Computed values

We ran r2SCAN+rVV10 with HSE06 band edges on interstitial N in alpha-GeTe in R3m (in the growth that favours it most) and found that its defect formation energy at mid-gap is 2.66 eV.

When α-VIr in Cmmm is calculated with LDA, the DOS within ~0.2 eV of E_F is 0.667 states/eV per atom and the average v_F is 2.903 10⁵ m/s.

We ran r2SCAN with HSE06's shift on glassy silicon-nitrogen-hydrogen (44 at.% Si, 21 at.% N and 35 at.% H, mass density 2.354 g cm⁻³) (remark: a learned potential made the glass; this method failed a lab check: refractive index) and found that its real part of the refractive index at 633 nm is 2.619.

When Cs2Cd2SSe2 in C2/m, #12 (-1% biaxial strain in the (100) plane) is calculated with evGW@r2SCAN, the computed energy gap is 3.03 eV.

We ran r²SCAN on La2Pt5B in I4mm, #107 and found that its imaginary part of the interband dielectric function at 0.5 eV is 27, its imaginary part of the interband dielectric function at 0.75 eV is 33, its imaginary part of the interband dielectric function at 1 eV is 28, its imaginary part of the interband dielectric function at 1.25 eV is 25, its imaginary part of the interband dielectric function at 1.5 eV is 26 and its imaginary part of the interband dielectric function at 2 eV is 20.

We ran r2SCAN shifted to the HSE06 gap on MgInAlS4 in I-4, #82 and found that its direct absorption onset at α = 1 μm⁻¹ is 3.73 eV, its computed absorption onset relative to the band gap is 0.17 eV, its direct absorption onset at α = 10 μm⁻¹ is 4.32 eV, its direct contribution to the absorption coefficient at 589 nm is 0.00 per μm and its photovoltaic efficiency limit of a 0.5 μm film from direct optical transitions is 0.4 %.

We ran HSE06 on rock-salt MoC and found that its energy per atom referenced to the WC-type structure is 358.3 meV atom⁻¹.

We ran spin-polarised G₀W₀@HSE06 on MgV4O10 in P-1, #2 and found that its energy of the lowest unoccupied d state relative to the CBM (G0W0 on HSE06) is 0.00 eV.

We ran HSE06 on GdPSe2S2 in P-1 and found that its computed monolayer energy gap is 2.98 eV.

When CuAu2F8 in P-1, #2 is calculated with HSE06, the computed minimum direct energy gap is 3.65 eV and the bandgap calculated with spin–orbit coupling (SOC) is 3.59 eV.

When a Ti3Te(100) slab in I-4, #82 (Ti termination above Te) is calculated with r²SCAN, the work function Φ is 3.42 eV.

When NaDyS2 in R-3m, #166 is calculated with r²SCAN, the frequency of the highest polar LO mode is 312 cm⁻¹.

When CaRhIn in Pnma, #62 is calculated with r²SCAN, the incompressibility is 78 GPa.

When Sr2Zn4InGa3 in P-4m2, #115 is calculated with r²SCAN, the absolute value of the nuclear quadrupole coupling constant of indium is 175 MHz and the highest ν_NQR(In) is 29.1 MHz.

When Sr3Cu2Ge3 in Cmcm, #63 is calculated with r²SCAN, the shortest Ge–Ge distance is 2.46 Å, the shortest Cu–Ge bond length is 2.47 Å, the shortest Sr–Cu bond length is 3.14 Å and the shortest Sr–Ge bond length is 3.14 Å.

When Pt3SeS2 in P4_2/mmc, #131 (temperature: 900, bands: hse06, carriers: holes, doping: 19) is calculated with perturbation theory (r2SCAN), the electronic dielectric constant supplied to AMSET is 13.3.

When Ca4Ga3Si in Pmm2, #25 is calculated with r²SCAN, the gallium 4s occupation number per atom is 1.4, the centroid of the occupied Ga 4s PDOS (E_F = 0) is -6.01 eV, the gallium 4p occupation number per atom is 2.9, the centroid of the occupied Ga 4p PDOS (E_F = 0) is -1.72 eV, the silicon 3p occupation number per atom is 3.7 and the centroid of the occupied Si 3p PDOS (E_F = 0) is -2.02 eV.

We ran DSH on SrAlSnH in P3m1, #156 and found that its computed energy gap is 0.98 eV.

When YFeIn4 in Cmcm is calculated with r²SCAN, the V_zz at the Y nucleus is 5.04 ×10²¹ V/m², the asymmetry parameter η of the Y EFG tensor is 0.12, the V_zz at the Fe nucleus is -3.83 ×10²¹ V/m² and the asymmetry parameter η of the Fe EFG tensor is 0.64.

When a sulfur monovacancy in TlI-type SnS is calculated with r2SCAN+rVV10 with HSE06 band edges (remark: further charges may be stable; By its imaginary polar vibration the perfect crystal would distort at 0 K, and these numbers are for the undistorted form), the zero-phonon line for hole capture in charge state +1 is 0.31 eV, the d_FC (hole capture, initial charge state +1) is 0.62 eV, the average vibrational quantum for hole capture by a center of charge +1 is 10 meV, the HR factor S, lower limit (h⁺ capture, charge state +1) is 64.9 and the classical barrier ΔE_b for non-radiative hole capture in the +1 charge state is 0.04 eV.

We ran r2SCAN+U on Na2NiVF7 in Imma, #74 and found that its site-averaged Ni spin moment (incl. induced contributions) is 2 Bohr magnetons and its site-averaged V spin moment (incl. induced contributions) is 2 Bohr magnetons.

When Pb5Se4Te in C2/m (+1.5% uniaxial strain along [001]) is calculated with r²SCAN, the volume is 30.6 Å³ per atom.

We ran r2SCAN+rVV10 on orthorhombic CaH2(100) covered by cubic Pt(111) (remark: this method failed a lab check: work of separation) and found that its ideal work of separation (W_sep) is 2.54 J/m2.

We ran r2SCAN+D3(BJ)-ATM on NaMgAsO4 in I-4, #82 (at 20 GPa) and found that its lowest ω_opt(Γ) (< 0 if imaginary) is 211.6 cm⁻¹, its ε_∞ (isotropic average) is 2.726, its long-wavelength refractive index n_∞ averaged over polarisation directions is 1.651 and its double refraction (n_e − n_o) is -0.067.

When Cu(AsF6)F in Imma is calculated with r2SCAN and HSE06, the static dielectric constant κ is 4.6.

When AgV2O6 in P-1, #2 is calculated with r²SCAN, the effective mass of electrons is 2.10 m_e.

We ran r²SCAN on stannite CuZn2GaSe4 in I-42m (at 600 K) and found that its lattice thermal conductivity is 4.2 W/(m K), its lattice thermal conductivity κ_l in the absence of isotopic disorder is 4.2 W/(m K), its lattice thermal conductivity at a grain size of 100 nm is 2.5 W/(m K), its lattice thermal diffusivity is 2.3 mm²/s, its volumetric heat capacity at constant volume is 1.83 MJ/(m³ K) and its heat-capacity-weighted anharmonic phonon linewidth as a percentage of frequency is 3.5.

When a random substitutional alloy of YGe0.75Co0.25 in Cmcm, #63 is calculated with r²SCAN, the formation energy from the elements is -0.74 eV/atom.

We ran r2SCAN+rVV10 on C10H10CdCl4N2 in C2/c, #15 and found that its single-crystal elastic constant C46 is -0.4 GPa.

When Ti2V2Ru in R-3m, #166 is calculated with r²SCAN, the formation energy from the elements is -0.22 eV/atom.

When tetragonal BaHBr(001) covered by cubic AlSb(110) is calculated with r2SCAN+rVV10, the ideal work of separation (W_sep) is 0.166 J/m2, the minimum interfacial distance is 3.63 Å and the interfacial dipole energy is -0.160 eV.

When SbSeI in Pnma is calculated with HSE06, the computed energy gap is 2.07 eV. In experiments on it, the band gap is 1.66 eV (indirect).